| crystal | symmetry | theory | result |
|---|---|---|---|
| tetragonal ScMn₂Sn₂ | I4/mmm | r2SCAN | formation energy -0.15 eV per atom |
| Cm2PoS2 | P-3m1 | r²SCAN+rVV10 | largest spin moment within a sphere 6.68 μB |